Within DFT-r2SCAN, InZnPS (R3m, No. 160) is found to have a F_vib including zero-point energy at 50 K of 37 meV per atom, a F_vib including zero-point energy at 100 K of 33 meV per atom, a F_vib including zero-point energy at 200 K of 15 meV per atom, a F_vib including zero-point energy at 298 K of -13 meV per atom, a F_vib including zero-point energy at 600 K of -140 meV per atom and a F_vib including zero-point energy at 1000 K of -368 meV per atom.

Within DFT-r2SCAN, Sr6CoC2N7 (P21212, No. 18) is found to have a F_vib including zero-point energy at 50 K of 68 meV per atom, a F_vib including zero-point energy at 100 K of 65 meV per atom, a F_vib including zero-point energy at 200 K of 52 meV per atom, a F_vib including zero-point energy at 298 K of 29 meV per atom, a F_vib including zero-point energy at 600 K of -77 meV per atom and a F_vib including zero-point energy at 1000 K of -271 meV per atom.

Within DFT-r2SCAN, AlAgS2 (R-3m, No. 166) is found to have a F_vib including zero-point energy at 50 K of 42 meV per atom, a F_vib including zero-point energy at 100 K of 38 meV per atom, a F_vib including zero-point energy at 200 K of 21 meV per atom, a F_vib including zero-point energy at 298 K of -5 meV per atom, a F_vib including zero-point energy at 600 K of -127 meV per atom and a F_vib including zero-point energy at 1000 K of -346 meV per atom.

Pb2O3 (R-3, No. 148) was studied in r2SCAN+rVV10, where its F_vib including zero-point energy at 50 K equals 47 meV per atom, its F_vib including zero-point energy at 100 K equals 43 meV per atom, its F_vib including zero-point energy at 200 K equals 26 meV per atom, its F_vib including zero-point energy at 298 K equals 1 meV per atom, its F_vib including zero-point energy at 600 K equals -117 meV per atom and its F_vib including zero-point energy at 1000 K equals -331 meV per atom.

Y3O4Br (Cmcm, No. 63) was studied in DFT-r2SCAN, where its F_vib including zero-point energy at 50 K equals 54 meV per atom, its F_vib including zero-point energy at 100 K equals 51 meV per atom, its F_vib including zero-point energy at 200 K equals 39 meV per atom, its F_vib including zero-point energy at 298 K equals 18 meV per atom, its F_vib including zero-point energy at 600 K equals -84 meV per atom and its F_vib including zero-point energy at 1000 K equals -277 meV per atom.

SrBPO5 (P3121, No. 152) was studied in DFT-r2SCAN, where its F_vib including zero-point energy at 50 K equals 100 meV per atom, its F_vib including zero-point energy at 100 K equals 99 meV per atom, its F_vib including zero-point energy at 200 K equals 91 meV per atom, its F_vib including zero-point energy at 298 K equals 78 meV per atom, its F_vib including zero-point energy at 600 K equals 8 meV per atom and its F_vib including zero-point energy at 1000 K equals -135 meV per atom.

Ir3Ba2O8 (C2/m, No. 12) was studied in DFT-r2SCAN, where its F_vib including zero-point energy at 50 K equals 62 meV per atom, its F_vib including zero-point energy at 100 K equals 60 meV per atom, its F_vib including zero-point energy at 200 K equals 48 meV per atom, its F_vib including zero-point energy at 298 K equals 29 meV per atom, its F_vib including zero-point energy at 600 K equals -66 meV per atom and its F_vib including zero-point energy at 1000 K equals -248 meV per atom.

Ca2NBr (R-3m, No. 166) was studied in DFT-r2SCAN, where its F_vib including zero-point energy at 50 K equals 41 meV per atom, its F_vib including zero-point energy at 100 K equals 38 meV per atom, its F_vib including zero-point energy at 200 K equals 23 meV per atom, its F_vib including zero-point energy at 298 K equals -2 meV per atom, its F_vib including zero-point energy at 600 K equals -118 meV per atom and its F_vib including zero-point energy at 1000 K equals -331 meV per atom.

Within DFT-r2SCAN, NiPt2Ge (Fmmm, No. 69) is found to have a F_vib including zero-point energy at 50 K of 25 meV per atom, a F_vib including zero-point energy at 100 K of 20 meV per atom, a F_vib including zero-point energy at 200 K of -3 meV per atom, a F_vib including zero-point energy at 298 K of -37 meV per atom, a F_vib including zero-point energy at 600 K of -185 meV per atom and a F_vib including zero-point energy at 1000 K of -442 meV per atom.

Mn5Ge2 (Ibam) was studied in DFT-r2SCAN, where its F_vib including zero-point energy at 50 K equals 31 meV per atom, its F_vib including zero-point energy at 100 K equals 27 meV per atom, its F_vib including zero-point energy at 200 K equals 9 meV per atom, its F_vib including zero-point energy at 298 K equals -20 meV per atom, its F_vib including zero-point energy at 600 K equals -152 meV per atom and its F_vib including zero-point energy at 1000 K equals -387 meV per atom.

Within r2SCAN+rVV10, weinschenkite (YPO4·2H2O) is found to have a F_vib including zero-point energy at 50 K of 160 meV per atom, a F_vib including zero-point energy at 100 K of 159 meV per atom, a F_vib including zero-point energy at 200 K of 153 meV per atom, a F_vib including zero-point energy at 298 K of 142 meV per atom, a F_vib including zero-point energy at 600 K of 81 meV per atom and a F_vib including zero-point energy at 1000 K of -44 meV per atom.

ordered Sr0.5Ca0.5Se0.5S0.5 (R3m, No. 160) was studied in r2SCAN+rVV10, where its F_vib including zero-point energy at 50 K equals 29 meV per atom, its F_vib including zero-point energy at 100 K equals 26 meV per atom, its F_vib including zero-point energy at 200 K equals 7 meV per atom, its F_vib including zero-point energy at 298 K equals -24 meV per atom, its F_vib including zero-point energy at 600 K equals -159 meV per atom and its F_vib including zero-point energy at 1000 K equals -398 meV per atom.